When a substitutionally disordered alloy of Sn0.881Zr0.119O2 [P42/mnm] is calculated with r²SCAN, the mixing energy per atom (ΔE_mix) is 9.1 meV/atom, the solid-solution interaction parameter W is 0.261 eV per shared site, the mass per unit volume is 6.69 g cm⁻³ and the relative volume deviation from Vegard's law is 0.1 %.